Simulation summary

We ran r2SCAN meta-GGA on Ba2NiPaO6 (Fm-3m, #225) and found that its Curie temperature TC is 274 K, its TMF is 347 K and its θCW is 347 K.

We ran HSE06 hybrid DFT on chalcopyrite CuAlSe2 and found that its min. optical phonon freq. at Γ (imag. as negative) is 63.07 1/cm.

When the (110) surface of Ag4SiO4 (P42/n) (ending in Ag over O) is calculated with r2SCAN meta-GGA, the specific surface energy is 0.7 J/m2.

When ZnNi2O4 (I4_1/a, #88) is calculated with r²SCAN+U, the convex hull distance ΔE_hull is 0.0 meV atom⁻¹ and the calculated density is 5.95 g cm⁻³.

When Sc3AgAl3Si2 (P-62m) is calculated with r2SCAN meta-GGA, the g(EF) is 0.55 per eV per atom.

We ran r2SCAN meta-GGA on the (111) surface of Os3CuAl6 (P4/mmm) and found that its specific surface energy is 2.2 J/m2.

When holes in the valence band of SmNbO4 (C2/c, #15) is calculated with HSE06 hybrid DFT, the peak relaxation-time-normalized power factor at 300 K is 12 ×10¹⁰ W/(m K² s), the peak relaxation-time-normalized power factor at 600 K is 26 ×10¹⁰ W/(m K² s) and the peak relaxation-time-normalized power factor at 900 K is 34 ×10¹⁰ W/(m K² s).

When Bi2SnTe4 (R-3m, #166) is calculated with vdW-DF3-opt2, the cell volume per atom is 34 Å³/atom.

When MnPbSeTe (Pmn2_1, #31) is calculated with r²SCAN+rVV10 (remark: not the ground state), the min. optical phonon freq. at Γ (imag. as negative) is 26.20 1/cm.

When the Ni3Te4 (0001) surface (R-3m, #166) (non-spin-polarized) is calculated with r²SCAN+rVV10, the specific surface energy is 0.3 J/m2.

We ran DFT-LDA on FeZn6 (Fm-3m, #225) and found that its total magnetic moment per atom is 0.1 Bohr magnetons per atom.

When Ho2Ni2Pb (Cmmm, #65) is calculated with r2SCAN meta-GGA, the resistivity at 300 K with current parallel to a is 19 micro-ohm cm, the resistivity ρb at T = 300 K is 66 micro-ohm cm and the resistivity parallel to c at 300 K is 17 micro-ohm cm.

When Ti6Os7Al16 (Fm-3m, #225) is calculated with r2SCAN meta-GGA, the EFG tensor eigenvalue Vzz for Ti is 5.13 ×10²¹ V/m², the titanium electric field gradient (EFG) asymmetry parameter is 0.00, the abs(CQ) for Ti is 30.6 MHz and the maximum titanium nuclear quadrupole resonance (NQR) frequency is 6.57 MHz.

We ran r²SCAN+rVV10 on AgInSnSe4 (I-4, #82) (temperature: 300 K) and found that its phonon frequency at 50% of cumulative κ_lat (grain size 100 nm) is 30 1/cm and its phonon frequency at 90% of cumulative κ_lat (grain size 100 nm) is 58 1/cm.

We ran r²SCAN+rVV10 on amorphous gallium-silver-tellurium (25 at.% Ga, 5 at.% Ag and 70 at.% Te) (remark: a learned potential made the glass) and found that its mass density (ρ) is 5.682 g cm⁻³, its tensile modulus is 27.300 GPa, its average number of nearest neighbors per atom is 3.130, its avg. bond length is 2.734 Å and its formation energy relative to the pure elements is -0.152 eV per atom.

We ran r²SCAN+U+rVV10 on KMnCrCl6 (P-31c, #163) and found that its conduction-band effective mass parallel to the ab plane is 19 m0.

When Hf10PbSi (C2/m) (on the lattice of Ti10PbSi) is calculated with HSE06 hybrid DFT, the density of states within about 0.4 eV of the Fermi energy is 0.611 states/eV per atom.

We ran r²SCAN+U on MgNiSnO4 (Imma, #74) and found that its modulus of elasticity in shear is 69.2 GPa, its tensile modulus is 181 GPa, its Poisson ratio is 0.31, its calculated density is 5.49 g cm⁻³, its bulk modulus −V(∂P/∂V) is 158 GPa and its universal anisotropy is 0.60.

When Ba2OTe (001) [P4/nmm] on ScAlN2 (010) [Pmc2_1] [wurtzite (10-10)] is calculated with r²SCAN+rVV10 with HSE06 band edges, the Ev(Ba2OTe) - Ev(ScAlN2) is 0.02 eV and the Ec(Ba2OTe) - Ec(ScAlN2) is -1.78 eV.

We ran r2SCAN meta-GGA on Pd8SbTe2 (C2/m, #12) and found that its heat of formation is -0.3 eV per atom.

We ran r2SCAN meta-GGA on TaW4Mo (P2_1/m, #11) and found that its Im ε_inter at ħω = 3 eV is 21 and its Im ε_inter at ħω = 5 eV is 21.

We ran r2SCAN meta-GGA on a substitutional Cu impurity at the Fe site (Cu_Fe) (next to 1 Fe, 7 Ru and 6 V) in V2Ru3Fe3 (R3m, #160) (sublattice concentration 1/12) (remark: doubtful) and found that its density of states within about 0.4 eV of the Fermi energy is 0.562 states/eV per atom, its near-EF spin polarization is -9.95 %, its net spin magnetic moment per cell is 34.76 Bohr magnetons and its maximum spin magnetic moment on a single atom is 3.263 Bohr magnetons.

We ran r²SCAN+U on CdFe2AsO4 (C2/c, #15) and found that its average Bader charge of Cd is 1.28 e, its average Bader charge of Fe is 1.42 e, its average Bader charge of As is 1.06 e and its average Bader charge of O is -1.29 e.

When the complex formed by a substitutional Ba impurity at the Hf site and a missing O atom (BaHf–VO) in baddeleyite-type HfO2 is calculated with r2SCAN meta-GGA, the charge-state transition level (1-/0) referenced to the VBM is 3.90 eV, the charge-state transition level (2-/1-) referenced to the VBM is 4.43 eV and the charge-state transition level (3-/2-) referenced to the VBM is 4.72 eV.

We ran r²SCAN+rVV10 on ordered LaSb0.75As0.25 (Cmmm, #65) and found that its DOS at the Fermi level (SOC included) is 0.08 per eV per atom.

When BaSrCuGeSi2 (Fmmm) is calculated with r2SCAN meta-GGA, the abs(CQ) for Sr is 13.8 MHz, the maximum strontium nuclear quadrupole resonance (NQR) frequency is 2.27 MHz, the EFG tensor eigenvalue Vzz for Cu is 6.11 ×10²¹ V/m², the copper electric field gradient (EFG) asymmetry parameter is 0.23, the abs(CQ) for Cu is 32.5 MHz and the maximum copper nuclear quadrupole resonance (NQR) frequency is 16.4 MHz.

When Mg(VO)2(PO4)2 (C2/m, #12) is calculated with r²SCAN+U, the NN P–O separation is 1.52 Å, the NN V–O separation is 1.61 Å and the NN Mg–O separation is 2.07 Å.

We ran HSE06 hybrid DFT on Cs2Pb(NO3)2Cl2 (I4_1/amd, #141) and found that its calculated band gap is 3.8 eV.

When KCl (110) [Fm-3m] on Nb2O5 (100) [C2/c] is calculated with r²SCAN+rVV10 with HSE06 band edges, the Ev(KCl) - Ev(Nb2O5) is 0.04 eV and the Ec(KCl) - Ec(Nb2O5) is 2.52 eV.

When Co2NbGe2 (P4/mbm, #127) is calculated with DFT-LDA (remark: doubtful), the density of states within about 0.2 eV of the Fermi energy is 0.804 states/eV per atom.

We ran r²SCAN+D3(BJ) on C12H11Cl3CoN6 (P-1, #2) and found that its min. optical phonon freq. at Γ (imag. as negative) is 22.05 1/cm.

When Y3C2 (R-3m, #166) is calculated with BEEF-vdW, the min. optical phonon freq. at Γ (imag. as negative) is 61.91 1/cm.